[DFT (r2SCAN)] In2AlGaSe4 [Cm]: volume of the conventional unit cell = 440.9 Å³, number of formula units Z = 2
[PET-OMat-S (machine-learned potential)] Pt2GeSi [P2_1/m]: cell volume V = 128.8 Å³, number of formula units Z = 2, volume per atom = 16.10 Å³
[GFN1-xTB (tight binding)] SnSi7 [Pm]: cell volume = 183.7 Å³, number of formula units Z = 1
[DFT (r2SCAN)] Sr2YbTaO6 [P2_1/c]: unit cell volume (Z = 2) = 276.6 Å³
[DFT (r2SCAN)] cubic lutetium pyrogermanate: unit cell volume = 952.2 Å³, number of atoms in the cell = 88
[DFT (r2SCAN)] Nb2CoAl3 [P6_3/mmc]: unit cell volume = 177.4 Å³, number of formula units Z = 2
[r2SCAN+rVV10] Cs2PrSmSe4 [P2/m]: unit cell volume (8 atoms) = 272.0 Å³
[DFT (r2SCAN)] Ge4P7N [R3]: conventional cell volume (hexagonal axes, 36 atoms) = 596.5 Å³, volume per atom = 16.57 Å³